Simulation summary

Calculations on monoclinic FePS4 (space group C2/m, No. 12) with PBEsol+SOC (remark: other calculations of this phase find no net moment) yield a total spin moment per formula unit of 1.00 μB.

Calculations on ZnV2O4 (space group Cm) with r2SCAN+U yield a total spin moment per formula unit of 0.00 μB.

With RPBE, we obtain for MnFePt3Ni3 (space group P-4m2) (remark: another spin order may be lower) a total spin moment per formula unit of 10.04 μB.

Calculations on triclinic ZnPt11Sn12Te12 (space group P1, No. 1) with r2SCAN+rVV10 yield a total spin moment per formula unit of 0.00 μB.

With GGA-PBE, we obtain for tetragonal La2OsO5 (space group I4/m, No. 87) a total spin moment per formula unit of 0.00 μB.

With DFT-LDA, we obtain for trigonal TiMoReS6 (space group P3m1, No. 156) a total spin moment per formula unit of 0.00 μB.

Calculations on perovskite YTiO3 with r2SCAN+U yield a total spin moment per formula unit of 1.0 μB.

With GGA-PBE, we obtain for rutile nickel fluoride (space group P42/mnm, No. 136) a total spin moment per formula unit of 0.00 μB.

With r2SCAN+U, we obtain for monoclinic K3Ac2PuO6 (space group C2/m, No. 12) a total spin moment per formula unit of 0.00 μB.

Calculations on monoclinic Ba5Ni4NO13 (space group Pm, No. 6) with r²SCAN (remark: another spin order may be lower) yield a total spin moment per formula unit of 5.01 μB.